Ag5Li3 (P4/mmm), -0.5% biaxial strain in the (110) plane | PET-MAD-S 1.6 (machine-learned potential) | mean atomic volume 17.6 Å³/atom
tetragonal InAl3As4 (I4/mmm) | PBEsol | density of states N(E) averaged over approximately EF ± 0.2 eV 0.488 states/eV per atom